formula & symmetry & functional & remark & net magnetic moment per formula unit [μB] \\
\hline
cubic MnAl & Pm-3m & LAK & another spin order may be lower & 3.50 \\
rhombohedral HoCsSe2 & R-3m & DFT (r2SCAN) & another spin order may be lower & 3.99 \\